Ca2MnCrN4 (Pmmn, orthorhombic)
functional: r2SCAN
ΔH_f: -0.9 eV per atom

Cd2ZnSeS2 (Cmc21)
functional: mBEEF
ΔH_f: -0.8 eV per atom

Ti4Ta9V5Ge6C12 (P3m1, trigonal)
functional: r2SCAN
ΔH_f: -0.7 eV per atom

NaLiTa2S4 (P-3m1, trigonal)
functional: PBEsol
ΔH_f: -1.3 eV per atom

In4P3Sb (Pmm2, orthorhombic)
functional: r2SCAN
ΔH_f: -0.3 eV per atom

BeAlSiO4(OH) (P21/c)
functional: vdW-DF3-opt2
ΔH_f: -2.7 eV per atom
measured: formation enthalpy -2533 kJ/mol (euclase, 298 K)

V0.25Nb0.75As2 (C2/m, monoclinic), disordered solid solution
functional: r2SCAN
ΔH_f: -0.6 eV per atom

Y4GaN2S (P-6m2, hexagonal)
functional: r2SCAN
ΔH_f: -1.6 eV per atom

MgCd2ZnO4 (Pm, monoclinic)
functional: rMS-RPBEl
remark: doubtful: it includes the strain energy of another functional's geometry
ΔH_f: -1.3 eV per atom

spinel CdCr2Se4 (Fd-3m)
functional: vdW-DF-cx
ΔH_f: -0.5 eV per atom

Bi3PS3 (P21/m)
functional: r2SCAN+rVV10
ΔH_f: -0.3 eV per atom

Zn4SnTe4Se (Cm, monoclinic)
functional: HSE06
ΔH_f: -0.5 eV per atom

Nb11Cr (Cmmm, orthorhombic)
functional: PET-OMat-S (machine-learned potential)
ΔH_f: 0.0 eV per atom

ScHf5Co6 (Immm, orthorhombic)
functional: r2SCAN
ΔH_f: -0.4 eV per atom

tellurobismuthite (Bi2Te3)
functional: r2SCAN
ΔH_f: -0.3 eV per atom
measured: formation enthalpy -77.4 kJ/mol, or -0.1604 eV/atom (298 K)

SrAgGa (C2/m, monoclinic)
functional: r2SCAN
ΔH_f: -0.4 eV per atom